Simulation summary

SrMn4O8 [C2/m, monoclinic]
functional: DFT (r2SCAN)
volume of the conventional unit cell (Z = 2): 357.0 Å³

VIr2 [Cmcm, orthorhombic]
functional: DFT (PBEsol)
cell volume V: 163.2 Å³
number of formula units Z: 4
volume per atom: 13.60 Å³

TaGa2 [P6/mmm]
functional: SCAN
volume of the unit cell: 46.86 Å³
number of formula units Z: 1

AlGa3As2Sb2 [C2, monoclinic]
functional: DFT (r2SCAN)
cell volume: 411.7 Å³
number of formula units Z: 2

K2Ag2PdTe3 [P4/nmm, tetragonal]
functional: r2SCAN+rVV10
cell volume V (Z = 2): 447.5 Å³

CsCuZnTe2 [I-4m2, tetragonal]
functional: DFT (PBE)
unit cell volume (10 atoms): 308.3 Å³
volume per atom: 30.83 Å³

Ni3Fe [I4/mmm, tetragonal]
functional: MEAM (force field)
unit cell volume (Z = 2): 89.92 Å³

DyMn2O6 [P-31m, trigonal]
functional: CHGNet 0.3.0 (machine-learned potential)
volume of the unit cell (9 atoms): 106.4 Å³

La4RhAg3 [Pmm2, orthorhombic]
functional: DFT (PBEsol)
conventional cell volume: 209.9 Å³
number of formula units Z: 1

alpha-plumbous oxide [P4/nmm, tetragonal]
functional: r2SCAN+rVV10
conventional cell volume: 79.33 Å³
number of atoms in the cell: 4

Eu10MgCd [I4/mmm, tetragonal]
functional: DFT (r2SCAN)
unit-cell volume: 926.3 Å³
number of formula units Z: 2
volume per atom: 38.60 Å³

ordered Al0.75In0.25N [Pm-3m, cubic]
functional: DFT (PBE)
cell volume V (8 atoms): 78.68 Å³
volume per atom: 9.834 Å³